First-principles data

triclinic zinc molybdate / r2SCAN / rms vibrational amplitude of zinc along a single axis at T = 0 K 0.044 Å / rms vibrational amplitude of molybdenum along a single axis at T = 0 K 0.036 Å / rms vibrational amplitude of oxygen along a single axis at T = 0 K 0.066 Å
AgScTe2 (space group P-3m1) / r2SCAN+rVV10 / rms vibrational amplitude of silver along a single axis at T = 0 K 0.054 Å / rms vibrational amplitude of scandium along a single axis at T = 0 K 0.051 Å / rms vibrational amplitude of tellurium along a single axis at T = 0 K 0.039 Å
double perovskite Ba2LuRuO6 / r2SCAN / rms vibrational amplitude of barium along a single axis at T = 0 K 0.036 Å / rms vibrational amplitude of lutetium along a single axis at T = 0 K 0.028 Å / rms vibrational amplitude of ruthenium along a single axis at T = 0 K 0.028 Å / rms vibrational amplitude of oxygen along a single axis at T = 0 K 0.060 Å
Sr3SeS2 (space group P-3m1) / r2SCAN+rVV10 / rms vibrational amplitude of strontium along a single axis at T = 0 K 0.042 Å / rms vibrational amplitude of selenium along a single axis at T = 0 K 0.043 Å / rms vibrational amplitude of sulfur along a single axis at T = 0 K 0.054 Å
lithium zinc germanate (space group Pc) / r2SCAN / rms vibrational amplitude of lithium along a single axis at T = 0 K 0.079 Å / rms vibrational amplitude of zinc along a single axis at T = 0 K 0.043 Å / rms vibrational amplitude of germanium along a single axis at T = 0 K 0.036 Å / rms vibrational amplitude of oxygen along a single axis at T = 0 K 0.055 Å
BaSrAg2As2 (space group P-3m1) / r2SCAN+rVV10 / rms vibrational amplitude of barium along a single axis at T = 0 K 0.039 Å / rms vibrational amplitude of strontium along a single axis at T = 0 K 0.044 Å / rms vibrational amplitude of silver along a single axis at T = 0 K 0.044 Å / rms vibrational amplitude of arsenic along a single axis at T = 0 K 0.045 Å
Zn2TaN3 (space group Cmc21) / r2SCAN / rms vibrational amplitude of zinc along a single axis at T = 0 K 0.042 Å / rms vibrational amplitude of tantalum along a single axis at T = 0 K 0.028 Å / rms vibrational amplitude of nitrogen along a single axis at T = 0 K 0.052 Å
NaFe3(SO4)2(OH)6 (space group C2) / r2SCAN+U / rms vibrational amplitude of sodium along a single axis at T = 0 K 0.108 Å / rms vibrational amplitude of iron along a single axis at T = 0 K 0.042 Å / rms vibrational amplitude of hydrogen along a single axis at T = 0 K 0.134 Å / rms vibrational amplitude of sulfur along a single axis at T = 0 K 0.042 Å / rms vibrational amplitude of oxygen along a single axis at T = 0 K 0.062 Å
CuMg(SO4)2 (space group P21/c) / r2SCAN / rms vibrational amplitude of copper along a single axis at T = 0 K 0.045 Å / rms vibrational amplitude of magnesium along a single axis at T = 0 K 0.052 Å / rms vibrational amplitude of sulfur along a single axis at T = 0 K 0.040 Å / rms vibrational amplitude of oxygen along a single axis at T = 0 K 0.059 Å